{"formula": "antiperovskite InCo3N", "xc": "PBEsol", "volume of the unit cell (Z = 1) [Å³]": 54.50}